Compound  Space group  Method  Result
YMn4Fe8  Fmm2  DFT (r2SCAN)  unit cell volume (52 atoms) 719.7 Å³
monoclinic Cs4AsP5  Cm, #8  PET-OMat-S (machine-learned potential)  unit cell volume (20 atoms) 769.5 Å³
orthorhombic Mo2BC  Cmcm, #63  DFT (PBEsol)  unit cell volume 162.7 Å³; number of formula units Z 4
trigonal BaCoTeO6  P312, #149  r2SCANh  unit cell volume (9 atoms) 128.2 Å³
monoclinic Ag2HgSnTe2S2  C2, #5  DFT (r2SCAN)  unit cell volume 464.5 Å³; number of atoms in the cell 16
tetragonal Al2CS  I-42d, #122  DFT (r2SCAN)  unit cell volume (Z = 4) 243.4 Å³
trigonal PdCo  P-3m1, #164  DFT (PBE)  unit cell volume (Z = 2) 53.28 Å³
trigonal CdHg5Te6  P3m1, #156  DFT (r2SCAN)  unit cell volume (Z = 1) 426.6 Å³
orthorhombic La2PtCuZn4  Amm2, #38  PET-MAD-S 1.6 (machine-learned potential)  unit cell volume 313.1 Å³; number of atoms in the cell 16; volume per atom 19.57 Å³
monoclinic Na2Pb2O3  C2, #5  DFT (r2SCAN)  unit cell volume 509.9 Å³; number of atoms in the cell 28
Li5BiS4  R-3m  r2SCAN+D4  unit cell volume (hexagonal axes) 1099 Å³; number of atoms in the cell 60
Cd2MgBr6  P-3m1  WC  unit cell volume 247.6 Å³; number of formula units Z 1
tetragonal K2MgH4  I4/mmm, #139  PBEsol+D3(BJ)  unit cell volume 204.8 Å³; number of atoms in the cell 14
tetragonal Ba2NiP2  I4/mmm, #139  DFT (r2SCAN)  unit cell volume 319.4 Å³; number of atoms in the cell 10; volume per atom 31.94 Å³
cubic CoNi  Fd-3m, #227  DFT (r2SCAN)  unit cell volume 339.2 Å³; number of formula units Z 16
In  I4/mmm  DFT (PBEsol)  unit cell volume (2 atoms) 51.07 Å³; volume per atom 25.54 Å³